Calculated properties

Calculations on SnKSbTe3 [P2_1/m] with r2SCAN+rVV10 yield a field gradient Vzz (Sb) of -2.78 ×10²¹ V/m², a field gradient's asymmetry (Sb) of 0.69, a quadrupole coupling size (Sb) of 36.5 MHz and a highest NQR line (Sb) of 10.2 MHz.